| Formula | Space group | Method | Result |
|---|---|---|---|
| Sr2Pt7AlAs3 | I-4m2 | r²SCAN | ΔE_hull 27 meV/atom; cohesive energy 5.12 eV atom⁻¹; density of states at the Fermi energy 0.33 per eV per atom; bare linear specific-heat coefficient γb 10.1 mJ/(mol K²); mass density 12.32 g/cm³; formation energy with SOC -0.814 eV atom⁻¹ |
| MgPtSn2 | P2_1/m | r²SCAN | ΔE_hull 138 meV/atom; cohesive energy 3.89 eV atom⁻¹; density of states at the Fermi energy 0.29 per eV per atom; bare linear specific-heat coefficient γb 2.76 mJ/(mol K²); mass density 8.86 g/cm³; formation energy with SOC -0.393 eV atom⁻¹ |
| Sr2Pt2Ge | C2/c | r²SCAN | ΔE_hull 31 meV/atom; cohesive energy 4.69 eV atom⁻¹; density of states at the Fermi energy 0.46 per eV per atom; bare linear specific-heat coefficient γb 5.45 mJ/(mol K²); mass density 9.05 g/cm³; formation energy with SOC -0.900 eV atom⁻¹ |
| Ba3Tl4Sb4 | Immm | r2SCAN+rVV10 | ΔE_hull 5 meV/atom; cohesive energy 3.18 eV atom⁻¹; density of states at the Fermi energy 0.18 per eV per atom; bare linear specific-heat coefficient γb 4.6 mJ/(mol K²); mass density 7.47 g/cm³; formation energy with SOC -0.703 eV atom⁻¹ |
| TiPdAl2 | P4/mmm | r²SCAN | ΔE_hull 62 meV/atom; cohesive energy 4.63 eV atom⁻¹; density of states at the Fermi energy 0.50 per eV per atom; bare linear specific-heat coefficient γb 4.72 mJ/(mol K²); mass density 5.71 g/cm³ |
| Zr5Mn | P4/mmm | r²SCAN | ΔE_hull 76 meV/atom; cohesive energy 5.25 eV atom⁻¹; density of states at the Fermi energy 1.13 per eV per atom; bare linear specific-heat coefficient γb 16.02 mJ/(mol K²); mass density 6.46 g/cm³ |
| SrCo2Ga2 | I4/mmm | r²SCAN | ΔE_hull 204 meV/atom; cohesive energy 3.54 eV atom⁻¹; density of states at the Fermi energy 0.09 per eV per atom; bare linear specific-heat coefficient γb 1.05 mJ/(mol K²); mass density 6.23 g/cm³ |
| Hf3CoNi2Al3 | P-62m | r²SCAN | ΔE_hull 23 meV/atom; cohesive energy 5.48 eV atom⁻¹; density of states at the Fermi energy 0.54 per eV per atom; bare linear specific-heat coefficient γb 11.43 mJ/(mol K²); mass density 9.52 g/cm³; formation energy with SOC -0.605 eV atom⁻¹ |